* LiMnPO5H (P-1), temperature: 300: hybrid DFT (HSE06) (remark: without scattering by spins) maximum directional lattice thermal conductivity κ_lat at T = 300 K (BTE with HSE06 force constants) 6.37 W m-1 K-1, orientation-averaged phonon thermal conductivity at 300 K excluding phonon-isotope scattering (BTE with the HSE06 hybrid functional) 5.23 W m-1 K-1, 300 K lattice thermal conductivity (LTC) along a from the Peierls–Boltzmann equation using HSE06 5.20 W m-1 K-1, κL along b at 300 K (BTE, HSE06) 5.32 W m-1 K-1, κL along c at 300 K (HSE06, phonon BTE) 4.57 W m-1 K-1
* In3AgSb2Te2 (P-4m2), temperature: 300: hybrid DFT (HSE06) (remark: k-mesh untested) maximum directional lattice thermal conductivity κ_lat at T = 300 K (BTE with HSE06 force constants) 3.98 W m-1 K-1, orientation-averaged phonon thermal conductivity at 300 K excluding phonon-isotope scattering (BTE with the HSE06 hybrid functional) 3.45 W m-1 K-1, 300 K lattice thermal conductivity (LTC) along a from the Peierls–Boltzmann equation using HSE06 3.98 W m-1 K-1, κL along b at 300 K (BTE, HSE06) 3.98 W m-1 K-1, κL along c at 300 K (HSE06, phonon BTE) 2.35 W m-1 K-1